Computed values

Formula  Symmetry  Method  Remark  Result
K3Ni2Nb3O12  P31m  PBE+U  -  unit cell volume 324.0 Å³; number of formula units Z 1; volume per atom 16.20 Å³
InAlSi2S6  P312, #149  r2SCAN+D3(BJ)  -  unit cell volume 205.7 Å³; number of formula units Z 1; volume per atom 20.57 Å³
Cs2MgCl4  I4/mmm  DFT (PBEsol)  -  conventional cell volume (14 atoms) 426.2 Å³
W3Ti2HfN6  P3m1, #156  DFT-LDA  -  unit cell volume 118.6 Å³; number of atoms in the cell 12
AlTa2W8  C2/m  r2SCAN meta-GGA  -  unit-cell volume 355.4 Å³; number of atoms in the cell 22; volume per atom 16.16 Å³
pyrite-type SiO2  -  HSE06 hybrid DFT  -  cell volume V (Z = 4) 86.90 Å³
GeSi4C5  P3m1, #156  DFT (PBEsol)  -  volume of the unit cell 106.5 Å³; number of atoms in the cell 10; volume per atom 10.65 Å³
RuMnSrKO6  F-43m, #216  r2SCAN meta-GGA  -  cell volume V 453.2 Å³; number of formula units Z 4
SnCdNaKS4  I-4, #82  HSE06 hybrid DFT  -  unit-cell volume 438.6 Å³; number of formula units Z 2
Sn2Fe  P4/mmm, #123  MACE-MPA-0 (machine-learned potential)  -  unit cell volume 61.43 Å³; number of formula units Z 1
MgV2O6  C2/m  DFT (PBEsol)  -  unit cell volume (18 atoms) 236.8 Å³
Nd2Mg2Ru  I4/mmm  DFT (PBE)  -  cell volume V (10 atoms) 256.4 Å³
PdCo4Sc5  P4/mmm, #123  PET-OMat-S (machine-learned potential)  -  conventional cell volume 158.2 Å³; number of formula units Z 1; volume per atom 15.82 Å³
GaAg2Au  P-6m2, #187  DFT (PBEsol)  -  cell volume V 66.29 Å³; number of formula units Z 1; volume per atom 16.57 Å³
Zr2Ge  P4/nmm, #129  DFT (PBEsol)  -  volume of the conventional unit cell 117.2 Å³; number of formula units Z 2
AgNa2TlO2  I4/mmm, #139  MS0  -  volume of the conventional unit cell (12 atoms) 200.4 Å³; volume per atom 16.70 Å³
Cs2SbBr6Cl  Fm-3m, #225  HSEsol  -  volume of the unit cell 1432 Å³; number of formula units Z 4
VLiTe2  P63/mmc, #194  DFT (PBEsol)  -  conventional cell volume 166.6 Å³; number of formula units Z 2
Al4MnTh2  Cmcm, #63  r2SCAN meta-GGA  -  cell volume 623.0 Å³; number of formula units Z 4; volume per atom 22.25 Å³
PdSb2  C2/c, #15  optB88-vdW  -  unit cell volume (Z = 4) 323.7 Å³; volume per atom 26.98 Å³
Pb3Ge5  Amm2, #38  PET-OMat-S (machine-learned potential)  doubtful: it relaxed to a cell whose proportions differ from the given one's by over 8%  unit cell volume (16 atoms) 493.8 Å³
InCdSbTe  R3m, #160  SCAN0  -  unit-cell volume (hexagonal axes, 12 atoms) 410.9 Å³
B2 RuV  Pm-3m, #221  r2SCAN+D3(BJ)-ATM  -  unit cell volume (2 atoms) 26.47 Å³
Yb  Fm-3m, #225  HSE06+D3  -  unit cell volume 151.5 Å³; number of atoms in the cell 4